DFT results

crystal & symmetry & method & unit-cell edge length a [Å] & cell parameter along the c axis [Å] & experiment \\
\hline
hexagonal YAlO3 & P63/mmc & RPBE & 3.505 & 11.548 & a = 3.68, c = 10.52 Å ((1,0)-type) \\